{"formula": "O4SnTi", "sg": "P2/c, #13", "xc": "PBEsol", "total (electronic + ionic) dielectric constant": 27.8}
{"formula": "Hf3ZnN", "sg": "Cmcm", "xc": "r²SCAN+rVV10", "E_f [eV per atom]": -1.02}